Simulation summary

Crystal, Symmetry, System, Functional, Remark, Result
SO3, P21/c, "+3% biaxial strain in the (010) plane, other dimensions held", rVV10, -, strain energy per atom 2.077 meV per atom; mean biaxial stress (tension positive) 0.736 GPa
BeLiVO4, I-4, +0.75% biaxial strain in the (100) plane, r2SCAN meta-GGA, -, strain energy per atom 0.494 meV per atom; mean biaxial stress (tension positive) 0.956 GPa
Sn4Ge2Se3Te3, P2/m, +0.5% biaxial strain in the (001) plane, PET-MAD-S 1.6 (machine-learned potential), -, strain energy per atom 0.309 meV per atom; mean biaxial stress (tension positive) 0.342 GPa
Pb2Cd2SnS5, I4mm, -1% biaxial strain in the (110) plane, DFT (PBEsol), -, strain energy per atom 2.421 meV per atom; mean biaxial stress (tension positive) -1.579 GPa
Ag3InSnBi, R3, +3% shear strain between [0001] and [1-100], DFT (PBEsol), "doubtful: the cells may differ in a second way, such as a distortion that only some of them made, so their differences needn't come from the stated change", strain energy per atom -0.266 meV per atom; shearing stress 0.030 GPa
Ga2At3, I4_1/amd, -0.75% biaxial strain in the (110) plane, r2SCAN meta-GGA, -, strain energy per atom 0.351 meV per atom; mean biaxial stress (tension positive) -0.205 GPa
CdI2-type GeI2, P-3m1, -0.75% biaxial strain in the (0001) plane, DFT-LDA, -, strain energy per atom 0.710 meV per atom; mean biaxial stress (tension positive) -0.418 GPa
InGaAlSb3, Cm, "+3% uniaxial strain along [001], other dimensions held", SevenNet-0 (machine-learned potential), -, strain energy per atom 4.956 meV per atom; uniaxial normal stress (compression negative) 1.615 GPa
PtS2, P63mc, +0.8% biaxial strain in the (0001) plane, DFT-LDA, -, strain energy per atom 1.577 meV per atom; mean biaxial stress (tension positive) 1.802 GPa
La4ZnCdAs8, I-42m, "+1.5% uniaxial strain along [100], other dimensions held", PET-OMat-S (machine-learned potential), -, strain energy per atom 2.192 meV per atom; uniaxial normal stress (compression negative) 1.832 GPa
alpha-NbPd3, -, +5.4% shear strain between [110] and [001], PET-MAD-S 1.6 (machine-learned potential), -, strain energy per atom 14.30 meV per atom; shearing stress 5.555 GPa
velikite (Cu2HgSnS4), -, -0.8% uniaxial strain along [100], DFT (PBEsol), -, strain energy per atom 0.173 meV per atom; uniaxial normal stress (compression negative) -0.324 GPa